Calculated properties

PBEsol gives Zn2SeTe (space group P3m1) a cell volume of 100.6 Å³, a number of formula units Z of 1 and a volume per atom of 25.16 Å³.
r²SCAN predicts that Fe6CoIr5 (space group Immm) has a unit cell volume of 319.2 Å³, a number of formula units Z of 2 and a volume per atom of 13.30 Å³.
LDA predicts that AlIn2Sb3 (space group P3m1) has a unit cell volume (12 atoms) of 382.3 Å³.
r²SCAN+rVV10 predicts that In2Sn7Te10 (space group P4/mmm) has a unit cell volume (38 atoms) of 1206 Å³ and a volume per atom of 31.75 Å³.
r²SCAN predicts that FeSc3Si3 (space group C2/m) has a unit-cell volume (Z = 4) of 473.2 Å³.
PBE gives rock-salt NbC (space group Fm-3m) a volume of the unit cell of 90.38 Å³ and a number of formula units Z of 4.
r²SCAN+U gives F2Mn7O6 (space group Cm) a cell volume V (30 atoms) of 436.2 Å³.
r²SCAN+U gives Ba2MnO6Ti (space group R3m) a volume of the conventional unit cell (hexagonal axes) of 787.8 Å³ and a number of atoms in the cell of 60.
r²SCAN gives cubic perovskite SrNbO3 (space group Pm-3m) a unit cell volume of 65.81 Å³ and a number of atoms in the cell of 5.
PET-OMat-S (machine-learned potential) predicts that Br2ClTl3 (space group P-6m2) has a cell volume V of 223.9 Å³ and a number of formula units Z of 1.
r²SCAN gives La2NiO3F2 (space group Cccm) a conventional cell volume of 422.7 Å³, a number of formula units Z of 4 and a volume per atom of 13.21 Å³.
r²SCAN predicts that As2Fe3Ni (space group Pm) has a unit-cell volume (Z = 1) of 81.48 Å³ and a volume per atom of 13.58 Å³.